Formula; Space group; Theory; Result
trigonal WMoN2; P-3m1; PET-OMat-S (machine-learned potential); "volume of the unit cell 40.49 Å³; number of formula units Z 1"
SiBi4Se7; P-3m1; BEEF-vdW; volume of the unit cell (Z = 1) 363.2 Å³
Na4BrF3; Pm-3m; PBEsol; volume of the unit cell (8 atoms) 135.5 Å³
triclinic Cd4Hf3SnO12; P-1; r²SCAN; volume of the unit cell (Z = 1) 246.8 Å³